First-principles data

Ba2NdTaO6 (space group C2/m) | DFT-r2SCAN | ΔH_f: -3.4 eV/atom